Calculated properties

Formula; Symmetry; Case; Theory; Remark; Result; expt.
Ca3Al2O6; P21; -; r2SCANh; -; static dielectric constant ε_0 13.2; Ca3Al2O6 (Pa-3): static permittivity = 14.5 (ceramic, microwave frequency, sintered at 1425 C)
GeSb₄S₇; P2₁/m; S_Ge, Δμ at the growth limit of lowest defect ΔH_f; r2SCAN+rVV10 with HSE06 band edges; further charges may be stable; formation energy for E_F in the middle of the band gap 1.58 eV; -
Ba₂SrGa₂As₄; C2/m; -; r2SCAN+rVV10; -; "centroid of the Ba-projected phonon DOS 78 cm^-1; centroid of the Sr-projected phonon DOS 123 cm^-1; centroid of the Ga-projected phonon DOS 148 cm^-1; centroid of the As-projected phonon DOS 139 cm^-1"; -
InGaSe₃; Cc; -; r2SCAN+rVV10; -; "shear modulus μ 18.3 GPa; elastic modulus 46.6 GPa; ν 0.27; crystallographic density D_x 5.23 g/cm3; K 33.5 GPa; A^U 1.4"; -
Ba₃O₂F; Immm; -; DFT (r2SCAN); -; "reflectance dip wavelength 500 nm; reflectance at the dip 0.0 %"; -
Fe₅GaAl₂; P4/mmm; -; PBEsol+DMFT; -; "largest screened d-shell local moment in the paramagnetic phase 2.202 Bohr magnetons; largest instantaneous d-shell moment m_inst 2.529 Bohr magnetons"; -
Hg₂Cd₂SeTe₃; Fmm2; -; DFT (LDA); doubtful: it includes the strain energy of another functional's geometry; formation energy per atom -0.25 eV per atom; -
ordered Sc₀.₁₂₅Al₀.₈₇₅N; Cm; V_N, on the 2a site, fractional coordinates 0.76, 0, 0.65; r2SCAN with HSE06 band edges; further charges may be stable; "zero-phonon energy for hole capture at a centre of charge 0 3.65 eV; E_rel (h⁺ capture at q = 0) 0.67 eV; average phonon energy ⟨ħω⟩ for hole trapping at a defect of charge 0 71 meV; HR factor S, lower limit (h⁺ capture, charge state 0) 9.4; classical hole capture barrier (q = 0) 3.29 eV; peak emission energy E_em for hole capture at charge 0 (if radiative) 2.97 eV"; -
Bi₃(TeO₆)(BO₃); P6₃; Te_Bi; r2SCAN with HSE06 band edges; -; spectral width of the emission at room temperature (h⁺ capture, initial q = -3) 0.54 eV; -
Pd₄Cu₃Zn; I4/mmm; -; DFT (r2SCAN); -; "shear modulus μ 57.8 GPa; elastic modulus 156 GPa; ν 0.35; crystallographic density D_x 10.6 g/cm3; K 171 GPa; A^U 2.8"; Pd4Cu3Zn (bortnikovite, tetragonal, P4/mmm): density = 11.16 g/cm³ (calculated from X-ray cell, natural mineral)
Ca2NiCoN2; P42/mnm; double counting: fixed, bands: pbesol, kelvin: 600; PBEsol+DMFT at 600 K with a fixed double counting, paramagnetic; -; "DMFT bandgap E_g in the PM phase 0.0 eV; maximum persistent local moment μ_loc (one Cartesian component, paramagnetic DMFT) 1.55 Bohr magnetons; maximum instantaneous local moment along a single axis (DMFT) 1.84 Bohr magnetons"; -
Fm-3m Ir(111) on F-43m AlAs(111)A; -; -; r2SCAN+rVV10; this method failed a lab check: work of separation; interface separation energy 2.36 J/m2; -